Computed values

Within DFT (r2SCAN), tetragonal Ag3Al4La2Zn in P-4m2, no. 115 is found to have an ε2 at 3 eV excluding the intraband (Drude) term of 8.9 and an ε2 at 5 eV excluding the intraband (Drude) term of 7.7.
tetragonal CoNiV2 in P4/mmm, no. 123 was studied in DFT (r2SCAN), where its ε2 at 3 eV excluding the intraband (Drude) term equals 23 and its ε2 at 5 eV excluding the intraband (Drude) term equals 9.6.
orthorhombic BaMg2Zn6 in Immm, no. 71 was studied in DFT (r2SCAN), where its ε2 at 3 eV excluding the intraband (Drude) term equals 9.4 and its ε2 at 5 eV excluding the intraband (Drude) term equals 3.4.
Within DFT (r2SCAN), orthorhombic BiInSr4 in Pmmn, no. 59 is found to have an ε2 at 0.5 eV excluding the intraband (Drude) term of 14, an ε2 at 0.75 eV excluding the intraband (Drude) term of 15, an ε2 at 1 eV excluding the intraband (Drude) term of 18, an ε2 at 1.25 eV excluding the intraband (Drude) term of 21, an ε2 at 1.5 eV excluding the intraband (Drude) term of 20 and an ε2 at 2 eV excluding the intraband (Drude) term of 13.
tetragonal AgGa3La2Pd4 in P-4m2, no. 115 was studied in DFT (r2SCAN), where its ε2 at 3 eV excluding the intraband (Drude) term equals 7.9 and its ε2 at 5 eV excluding the intraband (Drude) term equals 6.1.
CaPd12B4 in Im-3 was studied in DFT (r2SCAN), where its ε2 at 3 eV excluding the intraband (Drude) term equals 11 and its ε2 at 5 eV excluding the intraband (Drude) term equals 8.6.
Within r2SCAN+rVV10, Er5Sb3 in Pnma is found to have an ε2 at 3 eV excluding the intraband (Drude) term of 12 and an ε2 at 5 eV excluding the intraband (Drude) term of 10.
orthorhombic Cu5Pt6Zr in Cmmm, no. 65 was studied in DFT (r2SCAN), where its ε2 at 0.5 eV excluding the intraband (Drude) term equals 72, its ε2 at 0.75 eV excluding the intraband (Drude) term equals 47, its ε2 at 1 eV excluding the intraband (Drude) term equals 38, its ε2 at 1.25 eV excluding the intraband (Drude) term equals 30, its ε2 at 1.5 eV excluding the intraband (Drude) term equals 27 and its ε2 at 2 eV excluding the intraband (Drude) term equals 20.